## hexagonal vanadium diboride
r²SCAN+rVV10 results
unit cell volume: 23.19 Å³
number of formula units Z: 1

## monoclinic dicopper tin trisulfide
DFT (r2SCAN) results
unit cell volume (Z = 4): 479.7 Å³

## trigonal BGaNP in P3m1, trigonal
PET-OMat-S (machine-learned potential) results
unit cell volume (Z = 1): 48.19 Å³

## tetragonal Ba3LiMg4 in P4/mmm, tetragonal
DFT (r2SCAN) results
unit cell volume (8 atoms): 292.5 Å³

## trigonal Cd2I6Sr in P-3m1, trigonal
DFT (r2SCAN) results
unit cell volume (9 atoms): 369.0 Å³

## tetragonal AsKMg in P4/nmm, tetragonal
DFT (PBEsol) results
unit cell volume (Z = 2): 157.9 Å³
volume per atom: 26.32 Å³

## monoclinic Co3O6PdPt2 in C2/m, monoclinic
DFT (r2SCAN) results
unit cell volume: 246.5 Å³
number of atoms in the cell: 24

## tetragonal NiPtSi2 in P4mm, tetragonal
DFT (PBEsol) results
unit cell volume (4 atoms): 51.68 Å³

## trigonal Al3As2Ga3P4 in P3m1, trigonal
DFT (r2SCAN) results
unit cell volume (Z = 1): 254.1 Å³

## CuPt-ordered In0.5Ga0.5As in R3m, rhombohedral
DFT (PBE) results
unit cell volume (hexagonal axes): 323.7 Å³
number of atoms in the cell: 12

## orthorhombic FeO6Pb2Re in Imma, orthorhombic
r²SCAN+U results
unit cell volume (40 atoms): 554.4 Å³

## AlN in Fm-3m
PET-OMAD-S (machine-learned potential) results
unit cell volume (Z = 4): 66.28 Å³

## tetragonal Hf5In3 in P4/mmm, tetragonal
MACE-MPA-0 (machine-learned potential) results
unit cell volume: 177.5 Å³
number of formula units Z: 1
volume per atom: 22.18 Å³

## CdZn3Se4 in Pm
DFT (PBEsol) results
unit cell volume: 190.6 Å³
number of formula units Z: 1

## cubic Mo4O12Sr in Im-3m, cubic
r²SCAN+U results
unit cell volume (Z = 2): 451.9 Å³

## monoclinic Cs2MgSe3SiTe in Cm, monoclinic
DFT (PBEsol) results
unit cell volume (Z = 2): 514.1 Å³

## orthorhombic IrPt7 in Cmmm, orthorhombic
DFT (PBEsol) results
unit cell volume: 238.6 Å³
number of atoms in the cell: 16

## rhombohedral F6LiOs in R-3, rhombohedral
DFT (LDA) results
remark: doubtful: it relaxed to a cell whose proportions differ from the given one's by over 8%
unit cell volume (hexagonal axes): 266.3 Å³
number of formula units Z: 3
volume per atom: 11.10 Å³

## tetragonal AlAu2La2 in P4/mbm, tetragonal
SevenNet-l3i5 (machine-learned potential) results
remark: doubtful: it relaxed to a cell whose proportions differ from the given one's by over 8%
unit cell volume (Z = 2): 259.1 Å³
volume per atom: 25.91 Å³

## Y2AgS in R-3m
DFT (r2SCAN) results
unit cell volume (hexagonal axes, Z = 3): 285.2 Å³

## Y4Al4O11 in P1
DFT (r2SCAN) results
unit cell volume: 202.9 Å³
number of formula units Z: 1

## rhombohedral F15Tc2V3 in R32, rhombohedral
r²SCAN+U results
unit cell volume (hexagonal axes, 60 atoms): 916.8 Å³

## tetragonal CdH2Rh2Sm2 in P4/mbm, tetragonal
DFT (r2SCAN) results
unit cell volume (Z = 2): 232.4 Å³

## Ti in P6/mmm
DFT (r2SCAN) results
unit cell volume (3 atoms): 50.92 Å³